Ca2BaO3 in P-3m1, lithium dopant on a calcium site; r2SCAN, against HSE06's band edges; defect acceptor level above the valence band edge: 0.93 eV; deepest defect level measured from the nearest band edge: 0.93 eV
luzonite-type In0.75Ga0.25As in P-43m, mercury dopant on an indium site; r2SCAN+rVV10, against HSE06's band edges; defect acceptor level above the valence band edge: 0.11 eV; deepest defect level measured from the nearest band edge: 0.11 eV
Bi3SbTe6 in P21/m, interstitial N; a hydrogen-like model (on r2SCAN+rVV10's band mass) (remark: a hydrogen-like estimate); defect acceptor level above the valence band edge: 0.00 eV; deepest defect level measured from the nearest band edge: 0.00 eV
Ga2SiS in I-42d, copper dopant on a gallium site; r2SCAN, against HSE06's band edges; defect acceptor level above the valence band edge: 0.98 eV; deepest defect level measured from the nearest band edge: 0.98 eV
wurtzite InSb in P63mc, Cr on In's site; r2SCAN+rVV10, against HSE06's band edges; defect acceptor level above the valence band edge: 0.30 eV; deepest defect level measured from the nearest band edge: 0.07 eV